DFT results

Calculations on TaFeBa4O8 (space group Cmmm, orthorhombic) with r²SCAN+U yield a rms displacement at 298 K (Ba, a) of 0.084 Å, a rms displacement at 298 K (Ba, b) of 0.074 Å, a rms displacement at 298 K (Ba, c) of 0.084 Å, a rms displacement at 298 K (Fe, a) of 0.070 Å, a rms displacement at 298 K (Fe, b) of 0.073 Å and a rms displacement at 298 K (Fe, c) of 0.069 Å.
Calculations on Ba3NiGe2O8 (space group P-3m1) with r²SCAN+U yield a nearest neighbours (Ge–O) of 1.72 Å, a nearest neighbours (Ni–O) of 2.12 Å and a nearest neighbours (Ba–O) of 2.48 Å.
Calculations on IrRuNiNb (space group Pmmm, orthorhombic) with r2SCAN meta-GGA yield an elastic constant (C44) of 190 GPa, an elastic constant (C55) of 192 GPa and an elastic constant (C66) of 189 GPa.
Calculations on famatinite-type Cu3AsSe4 with r2SCAN meta-GGA yield a resistivity at 300 K of a square wire 8 nm wide in r2SCAN, with any correction for spin-orbit coupling of 126.0 μΩ cm, a Drude lifetime of the electrons at 300 K in r2SCAN, with any correction for spin-orbit coupling of 20.0 fs, a phonon-limited resistivity at 77 K by Ziman's formula in r2SCAN, with any correction for spin-orbit coupling of 13.03 μΩ cm, a plasma energy in r2SCAN of 1.87 eV, a rise of the phonon-limited resistivity with temperature at 300 K in r2SCAN, with any correction for spin-orbit coupling of 0.352 % per K and a ratio of the highest to the lowest resistivity by direction in r2SCAN, with any correction for spin-orbit coupling of 1.23.